Calculated properties

Task: estimate the PBEsol result for neutral V_Mo in Mo1 Ni1 P1 [P-62m] (pure-element reservoirs, 27-atom supercell).
Answer: E_f 0.77 eV